DFT results

HgBeTe₂ [#122], bands: hse06, direction: fastest, kelvin: 300, field: 100, length: 50; ensemble Monte Carlo (on r2SCAN's valleys corrected by HSE06); peak electron drift velocity 0.76 10⁷ cm/s; electric field to reach 90% of the maximum electron drift velocity 63 kV/cm; drop in electron drift velocity from its peak to its value at twice the peak field 7 %; electron drift velocity at 100 kV/cm 0.76 10⁷ cm/s; average energy per electron in an electric field of 100 kV/cm 0.262 eV; average electron velocity over the first 50 nm at 100 kV/cm 1.16 10⁷ cm/s